Compound, Symmetry, Case, Theory, Remark, Result
Ti2V2Mo5, "P1, #1", -, r²SCAN, -, average Bader volume of Ti 10.4 Å^3; average Bader volume of V 12.2 Å^3; average Bader volume of Mo 18.3 Å^3
Hf5TaSi4, "P4/m, #83", -, r²SCAN, -, average Bader volume of Hf 15.1 Å^3; average Bader volume of Ta 19.2 Å^3; average Bader volume of Si 20.0 Å^3
CaMgBi, I4/mmm, -, PBEsol, -, lowest zone-centre optic mode frequency (negative when imaginary) 52.50 cm-1
Ca2BiMnO6, "Cmc21, #36", evaluated at temperature T = 600 K, r2SCAN+U, -, median mean free path of heat-carrying phonons 8.4 nm; median speed of heat-carrying phonons 2.4 km/s; median relaxation time of heat-carrying phonons 3.2 ps
CaRhCu, "Imma, #74", -, r²SCAN, -, unscreened intraband plasma energy 3.77 eV; minimum unscreened plasma energy over polarizations 3.16 eV; energy of the lowest-lying plasmon 8.18 eV; localized surface plasmon resonance quality factor −ε1/ε2 at 633 nm 0.19; absorptance averaged over the solar spectrum in the opaque limit 38 %; light transmittance τv of a 10 nm layer 24 %
Pd2InGa, Fm-3m, -, PBEsol, -, lowest zone-centre optic mode frequency (negative when imaginary) 105.2 cm-1
KGaCr2O8, "C2/m, #12", -, r²SCAN, -, static εr 7.7
Cs3LiU2S6, "C2/m, #12", -, r2SCAN+rVV10, -, Js 0.14 T; spin polarization P at the Fermi energy 100 %
PtGa3, "Cmcm, #63", -, r²SCAN, -, plasma energy 5.36 eV; √⟨v_F²⟩ 8.72 ×10⁵ m/s; ρ·λ 15.4 ×10⁻¹⁶ Ω m²; minimum plasma frequency 4.68 eV; maximum plasma energy ħω_p 6.46 eV; figure of merit ρλ along the optimal transport axis 11.0 ×10⁻¹⁶ Ω m²
amorphous 55SiO2·25Na2O·11CaO·8MgO·1Al2O3, -, -, r2SCAN+rVV10, a learned potential made the glass; the cells have voids, Cahill-Pohl lower limit to the thermal conductivity at room temperature 1.0 W/(m·K); Cahill–Pohl κ_min(T → ∞) 1.1 W/(m·K); longitudinal acoustic (LA) sound velocity vLA 5.50 km/s; shear wave velocity 3.12 km/s
CaAl2Si2-type BaCd2As2, -, "Cd on the Ba site (Cd_Ba), Δμ at the growth limit of lowest defect ΔHf", r2SCAN+rVV10 with HSE06 band edges, -, defect formation energy at the valence band maximum (q = 0) 0.51 eV
Im-3m W(110) on C2/m GaTe(20-1), -, -, r2SCAN+rVV10, -, shortest interatomic distance across the interface 2.63 Å; interfacial dipole shift 0.52 eV
Mn3O5(OH), "Cm, #8", (401) surface plane, r²SCAN, may be polar, surface energy γ 0.83 J/m2
PdAs2, Pnnm, -, r²SCAN, -, unscreened intraband plasma energy 3.49 eV; minimum unscreened plasma energy over polarizations 3.14 eV; energy of the lowest-lying plasmon 19.11 eV; absorptance averaged over the solar spectrum in the opaque limit 44 %; light transmittance τv of a 10 nm layer 17 %; width of the hyperbolic frequency range 0.00 eV
alpha-molybdenum digermanide, -, electron transport, r2SCAN with spin–orbit coupling, "The undoped crystal's own electrons and holes change the coefficient by 10 μV/K or more up to 10²⁰ per cm³ at 300 K, up to 10²⁰ at 600 K and up to 10²¹ at 900 K, and the second set's often at heavier doping and lower temperature too. Those values, of which some even have their sign reversed, hang on the overlap, and on giving electrons and holes the same relaxation time", highest power factor normalised by the relaxation time at room temperature 3.2 ×10¹⁰ W/(m K² s); highest power factor normalised by the relaxation time at 600 K 9.5 ×10¹⁰ W/(m K² s); highest power factor normalised by the relaxation time at 900 K 16 ×10¹⁰ W/(m K² s)
GaSbTe2, "R-3m, #166", -, r2SCAN+rVV10, -, Ga-4s N(EF) per eV per Ga atom 0.005; Ga-4p N(EF) per eV per Ga atom 0.033; Sb-5s N(EF) per eV per Sb atom 0.001; Sb-5p N(EF) per eV per Sb atom 0.060; Te-5s N(EF) per eV per Te atom 0.001; Te-5p N(EF) per eV per Te atom 0.014